Simulation summary

r2SCAN meta-GGA run on cubic intermetallic BaPtGa (space group P213) finished: cell volume = 324.7 Å³, number of atoms in the cell = 12
r2SCAN meta-GGA run on hexagonal copper palladium telluride (Cu2PdTe3) (space group P63/mmc) finished: cell volume (Z = 2) = 251.5 Å³
DFT (PBE) run on tetragonal intermetallic Mn2AuZn (space group P4/mmm) (remark: not the ground state) finished: cell volume = 61.54 Å³, number of formula units Z = 1
r2SCAN meta-GGA run on Sr2ZnSi2O7 (space group P-421m) finished: cell volume (Z = 2) = 331.0 Å³
r2SCAN meta-GGA run on tetragonal intermetallic Ti2Cu3 (space group I4/mmm) finished: cell volume (Z = 2) = 136.4 Å³, volume per atom = 13.64 Å³
DFT (PBEsol) run on orthorhombic In2B2AsSb3 (space group Pmm2) finished: cell volume (Z = 1) = 192.4 Å³, volume per atom = 24.05 Å³
r²SCAN+SOC run on BaCaZn (space group P4/nmm) finished: cell volume = 217.7 Å³, number of formula units Z = 2
r2SCAN meta-GGA run on Ta3MnB3 (space group Cmcm) finished: cell volume = 315.6 Å³, number of formula units Z = 4
r²SCAN+rVV10 run on ScInSe2Te (space group R3m) finished: cell volume (hexagonal axes, 15 atoms) = 400.9 Å³, volume per atom = 26.73 Å³
r2SCAN meta-GGA run on rhombohedral cesium tantalum oxide (CsTaO3) (space group R3m) finished: cell volume (hexagonal axes, Z = 3) = 222.2 Å³
r2SCAN meta-GGA run on orthorhombic intermetallic Ta4CuNi2 (space group Cmmm) finished: cell volume = 206.3 Å³, number of formula units Z = 2, volume per atom = 14.74 Å³
DFT (PBE) run on LaYO3 (space group P3m1) finished: cell volume = 76.63 Å³, number of atoms in the cell = 5
DFT (PBEsol) run on CuCdAlTe3 (space group Cm) finished: cell volume (Z = 2) = 349.0 Å³, volume per atom = 29.08 Å³
DFT (PBEsol) run on hexagonal lanthanum silicide (LaSi2) (space group P6/mmm) finished: cell volume (Z = 1) = 62.85 Å³
r2SCAN meta-GGA run on tetragonal strontium gold antimonide (Sr2Au2Sb) (space group P4/mbm) finished: cell volume (10 atoms) = 277.1 Å³
r2SCAN meta-GGA run on monoclinic intermetallic Co2Rh5Ir3 (space group C2/m) finished: cell volume = 268.6 Å³, number of formula units Z = 2, volume per atom = 13.43 Å³